Q: What does PET-OMat-S (machine-learned potential) give for Hg3SSeTe [#156]?
A: The unit cell volume is 189.1 Å³ and the number of formula units Z is 1.

Q: What does LDA give for CsK<sub>4</sub> [#12]?
A: The unit cell volume is 699.3 Å³ and the number of atoms in the cell is 10.

Q: What does r²SCAN give for FeRh5 [C2/m]?
A: The unit cell volume (12 atoms) is 162.6 Å³.

Task: estimate the MACE-MPA-0 (machine-learned potential) result for Ge<sub>3</sub>SiO<sub>8</sub> [#65].
Answer: unit cell volume 222.6 Å³ and number of formula units Z 2

Task: estimate the PBE result for elemental thallium (Tl) [#194].
Answer: unit cell volume 62.78 Å³, number of atoms in the cell 2 and volume per atom 31.39 Å³

Q: What does rVV10 give for MnTe2 [P-3m1]?
A: The unit cell volume is 80.78 Å³ and the number of formula units Z is 1.

Q: What does r2SCAN+rVV10 give for Zn<sub>2</sub>BeSe<sub>3</sub> [#44]?
A: The unit cell volume is 246.0 Å³ and the number of atoms in the cell is 12.

Q: What does MACE-MPA-0 (machine-learned potential) give for Sc<sub>3</sub>Ni<sub>2</sub>Zn [#123]?
A: The unit cell volume (6 atoms) is 101.0 Å³ and the volume per atom is 16.84 Å³.